First-principles data

With r2SCAN, we obtain for CrTa₆O₁₆ (Pm) a magnetic moment of 0.00 μB/formula unit.